Crystal	Space group	Theory	Remark	Result
AuSb2	P-3m1	r2SCAN+rVV10	-	abs. cross section per particle volume (small sphere in water, 400–700 nm) 5.2 μm²/μm³; abs. cross section per particle volume (small sphere in water, 700–1350 nm) 1.5 μm²/μm³
CaAuSi	Imm2	DFT (r2SCAN)	-	DOS at the Fermi level (SOC included) 0.29 per eV per atom
K3O(NO2)	I4cm, no. 108	DFT (r2SCAN)	-	energy above the convex hull 22 meV atom⁻¹; cohesive energy per atom 3.34 eV/atom; theoretical density 2.24 g/cc
F-43m LiAlGe(110) on Pca21 HfO2(110)	-	r2SCAN+rVV10 with HSE06 band edges	-	valence band lineup (LiAlGe measured from HfO2) 4.38 eV; conduction band lineup (LiAlGe measured from HfO2) -1.34 eV
HfCoCu4	F-43m, no. 216	hybrid DFT (HSE06)	-	D(E) averaged from about 0.2 eV below to about 0.2 eV above E_F 0.407 states/eV per atom; spin polarisation near the Fermi level -16.26 %; largest on-site spin moment 2.009 μ_B
La2CuAuZn4Sn2	Amm2, no. 38	WC	doubtful: it includes the strain energy of another functional's geometry	formation enthalpy -0.43 eV/atom
Ta3Ru5B2	P4/mbm, no. 127	HSE06 + SOC	-	S_a (undoped, 300 K) 11 uV/K; S_a (undoped, 600 K) 25 uV/K; S_a (undoped, 900 K) 46 uV/K; undoped c-axis Seebeck coefficient at room temperature -7 uV/K; undoped c-axis Seebeck coefficient at 600 K -12 uV/K; undoped c-axis Seebeck coefficient at 900 K -15 uV/K
SrO2	C2/c, no. 15	GLLB-SC	doubtful: the differences between the cells may be largely numerical noise or rounding	m_h* (harmonic average over directions) 2.108 m₀